Calculated properties

Crystal & Symmetry & Case & Theory & Remark & Result \\
\hline
Co3Zn2B2 & Cmmm & - & DFT (r2SCAN) & - & DOS within ~0.2 eV of E_F 0.338 states/eV per atom; spin polarization around the Fermi energy -4.16 %; highest spin moment of any atom 1.708 μ_B \\
MoVSi & P4/nmm & - & HSE12 & - & DOS within ~0.2 eV of E_F 0.403 states/eV per atom \\
2H-NbS2 & P63/mmc & - & BEEF-vdW & - & DOS within ~0.2 eV of E_F 0.947 states/eV per atom \\
Nb5Mo3 & P4/mmm & (100) plane strained biaxially by +1% & OFR2 & - & DOS within ~0.2 eV of E_F 0.831 states/eV per atom \\
CaAuAs (11-20) surface & P-6m2 & 6.5 Å thick film & HSE12s & doubtful: the k-mesh, or the interpolation on it, may be too coarse & DOS within ~0.2 eV of E_F 0.164 states/eV per atom \\
Ti2Ni & I4/mcm & - & HSE12 & - & DOS within ~0.2 eV of E_F 0.457 states/eV per atom; C11 159.4 GPa; C12 238.3 GPa; C13 87.43 GPa; C33 214.5 GPa; C44 24.00 GPa \\
SbSe2 & P63/mmc & - & TASK & - & DOS within ~0.2 eV of E_F 0.465 states/eV per atom \\
Ni4TeS3 & Pm & on the lattice of Be4TeS3 & r2SCAN+rVV10 & - & DOS within ~0.2 eV of E_F 0.741 states/eV per atom \\
germanium monoselenide & P63/mmc & - & hybrid DFT (HSE06) & - & DOS within ~0.2 eV of E_F 0.102 states/eV per atom \\
Sc3Pt2 & P-3m1 & - & rev-vdW-DF2 & - & DOS within ~0.2 eV of E_F 0.552 states/eV per atom \\
B2 ZrCo & Pm-3m & - & TPSS & not the ground state & DOS within ~0.2 eV of E_F 0.682 states/eV per atom; mean carrier speed at the Fermi energy 4.773 10⁵ m/s; spin polarization around the Fermi energy 61.13 %; highest spin moment of any atom 1.255 μ_B \\
Ba2Fe2OS2F2 & I4/mmm & - & DFT (r2SCAN) & - & DOS within ~0.2 eV of E_F 0.256 states/eV per atom; spin polarization around the Fermi energy -99.64 %; highest spin moment of any atom 3.463 μ_B \\